DFT results

Q: What does r2SCAN+rVV10 give for C22H28CuN2O10 (P-1)?
A: The electric field gradient Vzz at N is -7.71 ×10²¹ V/m², the N-site field-gradient asymmetry parameter is 0.10, the magnitude of e²qQ/h at the N site is 3.81 MHz, the highest pure quadrupole resonance frequency of nitrogen is 2.96 MHz, the electric field gradient Vzz at Cu is -13.6 ×10²¹ V/m² and the Cu-site field-gradient asymmetry parameter is 0.40.

Task: estimate the DFT-r2SCAN result for In3Mg2Sr (Cmcm).
Answer: electric field gradient Vzz at Sr 2.75 ×10²¹ V/m², Sr-site field-gradient asymmetry parameter 0.51, magnitude of e²qQ/h at the Sr site 20.3 MHz, highest pure quadrupole resonance frequency of strontium 3.30 MHz, electric field gradient Vzz at Mg 0.60 ×10²¹ V/m² and Mg-site field-gradient asymmetry parameter 0.54

Task: estimate the r2SCAN+rVV10 result for C6H18I2N2 (P21/c).
Answer: electric field gradient Vzz at N 1.27 ×10²¹ V/m², N-site field-gradient asymmetry parameter 0.32, magnitude of e²qQ/h at the N site 0.629 MHz, highest pure quadrupole resonance frequency of nitrogen 0.522 MHz, electric field gradient Vzz at I -8.21 ×10²¹ V/m² and I-site field-gradient asymmetry parameter 0.44

Q: What does DFT-r2SCAN give for Ag2CoLa6N (P21/c)?
A: The electric field gradient Vzz at N is 0.89 ×10²¹ V/m², the N-site field-gradient asymmetry parameter is 0.37, the magnitude of e²qQ/h at the N site is 0.438 MHz and the highest pure quadrupole resonance frequency of nitrogen is 0.368 MHz.

Q: What does DFT-r2SCAN give for Ag5Au6Ge (Immm)?
A: The electric field gradient Vzz at Ge is 0.71 ×10²¹ V/m², the magnitude of e²qQ/h at the Ge site is 3.36 MHz and the highest pure quadrupole resonance frequency of germanium is 0.559 MHz.

Task: estimate the DFT-r2SCAN result for AcO4Rb2Y (P2/m).
Answer: electric field gradient Vzz at Y 8.82 ×10²¹ V/m², Y-site field-gradient asymmetry parameter 0.14, electric field gradient Vzz at Ac 55.0 ×10²¹ V/m² and Ac-site field-gradient asymmetry parameter 0.67

Task: estimate the DFT-r2SCAN result for AuIn2La (I4/mmm).
Answer: electric field gradient Vzz at La 0.78 ×10²¹ V/m², La-site field-gradient asymmetry parameter 0.00, magnitude of e²qQ/h at the La site 3.86 MHz and highest pure quadrupole resonance frequency of lanthanum 0.828 MHz

Task: estimate the DFT-r2SCAN result for Ag4AlZn (Cmmm).
Answer: electric field gradient Vzz at Al 0.11 ×10²¹ V/m², Al-site field-gradient asymmetry parameter 0.35, magnitude of e²qQ/h at the Al site 0.406 MHz and highest pure quadrupole resonance frequency of aluminum 0.119 MHz

Task: estimate the DFT-r2SCAN result for GaHf6Zn5 (Immm).
Answer: electric field gradient Vzz at Ga -0.27 ×10²¹ V/m², Ga-site field-gradient asymmetry parameter 0.56, magnitude of e²qQ/h at the Ga site 1.11 MHz and highest pure quadrupole resonance frequency of gallium 0.580 MHz

Q: What does r2SCAN+U give for CrLaO6Ta (P-31c)?
A: The electric field gradient Vzz at O is 3.29 ×10²¹ V/m², the O-site field-gradient asymmetry parameter is 0.20, the magnitude of e²qQ/h at the O site is 2.03 MHz and the highest pure quadrupole resonance frequency of oxygen is 0.605 MHz.

Task: estimate the DFT-r2SCAN result for AlCsO4Ti (Imm2).
Answer: electric field gradient Vzz at Al -1.58 ×10²¹ V/m², Al-site field-gradient asymmetry parameter 0.14, magnitude of e²qQ/h at the Al site 5.61 MHz, highest pure quadrupole resonance frequency of aluminum 1.68 MHz, electric field gradient Vzz at Ti -1.36 ×10²¹ V/m² and Ti-site field-gradient asymmetry parameter 0.88

Q: What does r2SCAN+U+rVV10 give for KCaMoCl6 (P-31c)?
A: The electric field gradient Vzz at Cl is 10.1 ×10²¹ V/m², the Cl-site field-gradient asymmetry parameter is 0.45, the magnitude of e²qQ/h at the Cl site is 19.9 MHz and the highest pure quadrupole resonance frequency of chlorine is 10.3 MHz.

Task: estimate the DFT-r2SCAN result for SrNiZnGe2 (I-4m2).
Answer: electric field gradient Vzz at Ge 7.84 ×10²¹ V/m², Ge-site field-gradient asymmetry parameter 0.31, magnitude of e²qQ/h at the Ge site 37.2 MHz and highest pure quadrupole resonance frequency of germanium 6.15 MHz

Q: What does DFT-r2SCAN give for C14 Laves phase Co2Ta?
A: The electric field gradient Vzz at Ta is -2.61 ×10²¹ V/m², the Ta-site field-gradient asymmetry parameter is 0.00, the magnitude of e²qQ/h at the Ta site is 200 MHz and the highest pure quadrupole resonance frequency of tantalum is 42.9 MHz.

Q: What does r2SCAN+U give for CoO5Sr2Tl (Cmc21)?
A: The electric field gradient Vzz at Tl is 11.3 ×10²¹ V/m², the Tl-site field-gradient asymmetry parameter is 0.55, the electric field gradient Vzz at Co is 13.7 ×10²¹ V/m², the Co-site field-gradient asymmetry parameter is 0.76, the magnitude of e²qQ/h at the Co site is 139 MHz and the highest pure quadrupole resonance frequency of cobalt is 28.0 MHz.

Task: estimate the r2SCAN+rVV10 result for Li2SnSe3·7H2O (P-1).
Answer: electric field gradient Vzz at Sn -12.9 ×10²¹ V/m² and Sn-site field-gradient asymmetry parameter 0.70